Calculated properties

Compound & Space group & System & Functional & Result \\
\hline
AuScSb$_{2}$ & Cm & - & DFT-r2SCAN & modulus of rigidity (G) 24.4 GPa; tensile modulus 66.5 GPa; Poisson's ratio σ 0.36; volumetric mass density 8.76 g/cm^3; incompressibility K 78.6 GPa; universal elastic anisotropy index 2.3 \\
IrTi$_{3}$Te$_{6}$ & R$\bar{3}$ & - & DFT-r2SCAN & n(Te 5p) per atom summed over filled states 4.3; barycentre of the filled part of the Te 5p band referenced to the Fermi energy -3.58 eV \\
Mn$_{4}$ThY$_{3}$Si$_{4}$ & P4mm & - & r2SCAN+DMFT at 600 K with a fixed double counting, paramagnetic, with an assumed rate for phonons & ρ(T = 600 K) calculated within DMFT 188 μΩ cm; DFT+DMFT thermopower S(600 K) -2.2 uV/K \\
RuAlBiO$_{6}$ & P4$_{2}$nm & - & DFT-r2SCAN & electron effective mass 0.42 m0 \\
CaTe$_{2}$ & I4/mcm & - & HSE06 + SOC & intrinsic a-axis conductivity per unit relaxation time (σ$_{a}$/τ) at T = 300 K 6.3e-05 ×10¹⁸ per Ω m s; intrinsic a-axis conductivity per unit relaxation time (σ$_{a}$/τ) at T = 600 K 0.056 ×10¹⁸ per Ω m s; intrinsic a-axis conductivity per unit relaxation time (σ$_{a}$/τ) at T = 900 K 0.68 ×10¹⁸ per Ω m s; σ$_{c}$/τ (undoped, 300 K) 9.8e-06 ×10¹⁸ per Ω m s; σ$_{c}$/τ (undoped, 600 K) 0.0080 ×10¹⁸ per Ω m s; σ$_{c}$/τ (undoped, 900 K) 0.093 ×10¹⁸ per Ω m s \\
ZnSe & R3m & - & DFT-r2SCAN & average atomic basin volume of zinc from Bader analysis 14.6 Å^3; average atomic basin volume of selenium from Bader analysis 30.9 Å^3 \\
Cu$_{2}$CdSiS$_{4}$(010) [Pmn2$_{1}$]/LiI(111) [Fm$\bar{3}$m] heterojunction & - & - & r2SCAN+rVV10 with HSE06 band edges & valence band offset E$_{v}$(film) − E$_{v}$(substrate) 0.227 eV; conduction band offset E$_{c}$(film) − E$_{c}$(substrate) -2.38 eV \\
SnAg$_{2}$STe$_{2}$ & Cm & Bi substitutional on Te, sublattice concentration 1/12 & DFT-r2SCAN & calculated energy gap between occupied and unoccupied states 0.000 eV \\
OsPd$_{15}$Se$_{32}$ & P$\bar{1}$ & - & DFT-r2SCAN & volumetric mass density 7.21 g/cm^3; energy relative to competing phases 38 meV per atom; crystal binding energy relative to isolated atoms 3.42 eV/atom; DOS(E$_{F}$) 0.12 per eV per atom \\
InSiTe3 & P-31m & neutral Te vacancy, Te-rich & HSE06+D3 & defect formation enthalpy ΔH$_{f}$ 1.89 eV \\
Sr$_{3}$PBr$_{3}$ & I4$_{1}$32 & - & r2SCAN+rVV10 & nearest-neighbour Sr–P distance 3.00 Å; nearest-neighbour Sr–Br distance 3.11 Å \\
Ba4LaO5 & I4 & - & DFT-r2SCAN & bulk modulus 75 GPa \\